According to PBEsol+SOC, Ru$_{3}$W [No. 194] has a temperature coefficient of resistance (TCR) at room temperature of 0.37 % per K, a specific electrical resistance at 77 K of 3.5 μΩ cm, a resistivity of a 8 nm nanowire along the most favorable of the three axes at room temperature of 22 μΩ cm, a current-weighted average electron MFP ⟨ℓ⟩ at room temperature of 3.6 nm, a Drude scattering time τ at room temperature of 6.4 fs and an electronic thermal conductivity from the Wiedemann–Franz law at room temperature of 28 W/m-K.

At the r2SCAN+rVV10 level, As$_{2}$KRbSn$_{2}$ [No. 156] shows an abs(C$_{Q}$) for K of 1.39 MHz and a highest pure quadrupole resonance frequency of potassium of 0.696 MHz.

According to DFT (r2SCAN), Cu$_{6}$P$_{5}$Sr$_{2}$ [No. 139] has a NN P–P separation of 2.33 Å, a shortest Cu–P bond length of 2.41 Å and a shortest Sr–P bond length of 3.10 Å.

According to HSE06, of the electrons alone, at long wavelengths, AlGeO3 [C2/m] has a Δn of 0.068 and a n of 1.855.

At the r2SCAN+SOC level, Co$_{2}$TiZn [No. 123] shows a cobalt orbital moment m$_{orb}$ for S ∥ c of 0.039 μB and a cobalt orbital moment m$_{orb}$ for S ∥ a of 0.043 μB.

At the r2SCAN with HSE06 band edges level, Cu on Ge(110) shows an E$_{c}$ − E$_{F}$ at the interface of 0.564 eV and an E$_{F}$ − E$_{v}$ at the interface of 0.0882 eV. In experiments on Cu on Ge, the Schottky barrier for electrons is 0.52 eV (300 K).

At the DFT (r2SCAN) level, LaPPd [No. 187] shows an interband part of Im ε(ω) at a photon energy of 3 eV of 12 and an interband part of Im ε(ω) at a photon energy of 5 eV of 10.

At the DFT (r2SCAN) level, Ga$_{2}$H$_{3}$O$_{9}$P$_{3}$ [No. 176] (at 300 K) shows a cubic force at classical thermal amplitudes (% of harmonic) of 14, a percentage of the inverse lifetime of heat-carrying phonons due to four-phonon collisions of 22 and a percentage contribution of tunneling to thermal conductivity of 10.

At the r2SCAN with HSE06 band edges level, an yttrium-site vacancy ($\mathrm{V_{Y}}$) in scheelite-type O$_{4}$TaY (in the growth that favours it most) (remark: further charges may be stable) shows a formation energy at the VBM for charge state -3 of 9.99 eV.

At the DFT (LDA) level, C$_{2}$H$_{7}$N$_{3}$S$_{2}$ [No. 2] (remark: doubtful: it includes the strain energy of another functional's geometry) shows a formation energy from the elements of -0.18 eV atom⁻¹.

According to r2SCAN+rVV10 with HSE06 band edges, GaSe on HfSeS (remark: this method failed a lab check: barrier for holes) has a barrier height for holes going from HfSeS to GaSe of 0.207 eV.

At the hybrid DFT (HSE06) level, a HgO$_{2}$Rb$_{2}$(001) slab [No. 139] (terminated by Rb over O, from the bulk band edges) shows an E$_{vac}$ − E$_{CBM}$ of 0.26 eV.

At the HSE06+SOC level, Al0.5Ga0.5N/AlN on AlN(0001) shows a barrier height for electrons going from Al$_{0.5}$Ga$_{0.5}$N to AlN of 0.818 eV, a theoretical band gap of Al$_{0.5}$Ga$_{0.5}$N of 4.37 eV and a theoretical band gap of AlN of 5.64 eV.

At the r2SCAN+U level, CrF$_{8}$In$_{2}$Sr [No. 2] shows a θ$_{CW}$ of -0.31 K.

According to DFT (r2SCAN), hexagonal perovskite Ba$_{5}$Nb$_{4}$O$_{15}$ (at 600 K) has a κ$_{lat}$ (a axis) of 1.9 W/m-K, a b-axis lattice thermal conductivity of 1.9 W/m-K and a lattice part of the thermal conductivity along c of 1.4 W/m-K.

At the PBEsol+D3(BJ) level, CaLi$_{2}$Rb$_{2}$Se$_{4}$Zn [No. 21] shows a V/N of 25.0 A^3/atom.